| Compound | Symmetry | Method | Result |
|---|---|---|---|
| Sn$_{2}$RhBa | Cmcm | r2SCAN | unit cell volume 429.8 Å³; number of atoms in the cell 16; volume per atom 26.86 Å³ |
| BaSr2SiO5 | I4/mcm | HSE06 | volume of the conventional unit cell 535.7 Å³; number of formula units Z 4 |
| YGaAl2N4 | Pm | r2SCAN | conventional cell volume (8 atoms) 99.40 Å³; volume per atom 12.42 Å³ |
| HfTiS$_{4}$ | Cmmm | PBEsol | unit-cell volume 246.0 Å³; number of formula units Z 2 |